Calculated properties

- triclinic AuTl₂I₃Br₂ [#2]: r2SCAN volume of the unit cell (Z = 1) 301.8 Å³, volume per atom 37.72 Å³
- orthorhombic SnPb₃Se₃Te [#38]: WC cell volume V (16 atoms) 474.4 Å³, volume per atom 29.65 Å³
- tetragonal NiMg₃O₄ [#139]: r²SCAN+U+rVV10 cell volume V 147.0 Å³, number of formula units Z 2, volume per atom 9.190 Å³
- SnGe9 [R3m]: GFN1-xTB (tight binding) unit cell volume (hexagonal axes) 752.3 Å³, number of atoms in the cell 30, volume per atom 25.08 Å³